Calculated properties

DFT-PBEsol gives orthorhombic CdMg3S3Se (space group No. 38) a conventional cell volume of 382.6 Å³, a number of formula units Z of 2 and a volume per atom of 23.91 Å³.

rigid-ion Morse (force field) predicts that orthorhombic BaSrSnO4 (space group No. 63) has a volume of the conventional unit cell (Z = 4) of 440.1 Å³.

PET-OMAD-S (machine-learned potential) predicts that tetragonal Sc5PSe4 (space group No. 87) has a conventional cell volume (20 atoms) of 387.0 Å³ and a volume per atom of 19.35 Å³.

DFT-PBEsol predicts that SrW2Se6 (space group C2/m) has a cell volume V (Z = 2) of 473.8 Å³.